First-principles data

Ti2NbCo6Ga3 (Immm) was studied in MACE-MPA-0 (machine-learned potential), where its conventional cell volume (24 atoms) equals 302.5 Å³.
Within HSE06, NbIrCo (P63/mmc) is found to have a conventional cell volume of 81.51 Å³, a number of atoms in the cell of 6 and a volume per atom of 13.58 Å³.
hexagonal intermetallic Zr6FeSn2 (P-62m) was studied in r2SCAN, where its conventional cell volume (Z = 1) equals 194.2 Å³.
YPdP (P63/mmc) was studied in vdW-DF2, where its conventional cell volume (6 atoms) equals 123.2 Å³.
Within PET-OMAD-S (machine-learned potential), InGaN2 (Cm) is found to have a conventional cell volume (16 atoms) of 213.8 Å³ and a volume per atom of 13.36 Å³.
orthorhombic PbGe2Si5 (Pmm2) was studied in r2SCAN+rVV10, where its conventional cell volume equals 182.6 Å³ and its number of atoms in the cell equals 8.
monoclinic intermetallic HfMnAu4 (C2/m) was studied in PBEsol, where its conventional cell volume (12 atoms) equals 205.5 Å³.
Within r2SCAN, KNbCl3 (P63/mmc) is found to have a conventional cell volume of 258.7 Å³ and a number of formula units Z of 2.
cubic barium gold germanide BaAu4Ge12 (Im-3) was studied in r2SCAN, where its conventional cell volume equals 692.9 Å³, its number of formula units Z equals 2 and its volume per atom equals 20.38 Å³.
ScHf2Zr (Pmm2) was studied in PBEsol, where its conventional cell volume (4 atoms) equals 88.08 Å³.
rhombohedral CaZn2TeO6 (R3) was studied in MACE-MPA-0+D3(BJ) (machine-learned potential), where its conventional cell volume (hexagonal axes) equals 359.1 Å³ and its number of atoms in the cell equals 30.
Within PW91, orthorhombic silver copper germanide Ag5CuGe2 (Pmm2) is found to have a conventional cell volume of 139.2 Å³ and a number of formula units Z of 1.
MgAl2SnO6 (R3) was studied in HSE06, where its conventional cell volume (hexagonal axes, Z = 3) equals 290.3 Å³.
Within r2SCAN+rVV10, PbTeS3 (Pnma) is found to have a conventional cell volume of 491.8 Å³ and a number of atoms in the cell of 20.
Within PBEsol, orthorhombic zirconium titanium silicide ZrTi3Si4 (Pmm2) is found to have a conventional cell volume of 121.8 Å³, a number of formula units Z of 1 and a volume per atom of 15.22 Å³.
Within MS-B86bl, ferroelectric lithium niobate (R3c) is found to have a conventional cell volume (hexagonal axes) of 327.3 Å³ and a number of atoms in the cell of 30.
Within r2SCAN+rVV10, trigonal potassium beryllium fluoride KBe2F5 (P31m) is found to have a conventional cell volume of 95.04 Å³ and a number of atoms in the cell of 8.
rhombohedral Pb3CdSe2Te2 (R-3m) was studied in rev-vdW-DF2, where its conventional cell volume (hexagonal axes, Z = 3) equals 749.8 Å³.
Within PBEsol, cubic PoS2 (Fm-3m) is found to have a conventional cell volume (12 atoms) of 286.3 Å³.
Within r2SCAN+U+rVV10, triclinic rubidium lithium manganese chloride RbLi2MnCl6 (P1) is found to have a conventional cell volume of 235.9 Å³ and a number of atoms in the cell of 10.
orthorhombic Zr3TaBN3 (Cmcm) was studied in r2SCAN, where its conventional cell volume equals 380.2 Å³, its number of formula units Z equals 4 and its volume per atom equals 11.88 Å³.
cubic antiperovskite Li3SeF was studied in r2SCAN+D3(BJ), where its conventional cell volume equals 61.49 Å³ and its number of formula units Z equals 1.
trigonal indium bismuth selenide In2Bi2Se5 (P-3m1) was studied in BEEF-vdW, where its conventional cell volume (9 atoms) equals 266.8 Å³ and its volume per atom equals 29.65 Å³.
Within r2SCAN, hexagonal In2CO3 (P63/mcm) is found to have a conventional cell volume (Z = 2) of 189.7 Å³.
Within PET-MAD-S 1.6 (machine-learned potential), monoclinic SrAu2SnSe2S2 (C2) (remark: doubtful: it relaxed to a cell whose proportions differ from the given one's by over 8%) is found to have a conventional cell volume of 443.9 Å³ and a number of formula units Z of 2.
rhombohedral aluminum zirconium carbide AlZrC2 (R-3m) was studied in r2SCAN, where its conventional cell volume (hexagonal axes, Z = 3) equals 138.1 Å³.
Within LDA, orthorhombic silver aluminum antimonide Ag5Al3Sb4 (Pmm2) is found to have a conventional cell volume of 243.8 Å³ and a number of atoms in the cell of 12.
Within r2SCAN, trigonal Ti4Si2N7 (P-3m1) is found to have a conventional cell volume of 129.5 Å³ and a number of atoms in the cell of 13.
SrPbHf2O6 (P4/mmm) was studied in PBEsol, where its conventional cell volume (10 atoms) equals 137.9 Å³ and its volume per atom equals 13.79 Å³.
tetragonal Ag2Co6CuIrAl6 (I4mm) was studied in PBEsol, where its conventional cell volume equals 416.6 Å³ and its number of formula units Z equals 2.
HP3-silicon disulfide was studied in r2SCAN, where its conventional cell volume (Z = 4) equals 267.3 Å³.
Within r2SCAN+rVV10, BPH4 (Amm2) is found to have a conventional cell volume (12 atoms) of 119.9 Å³.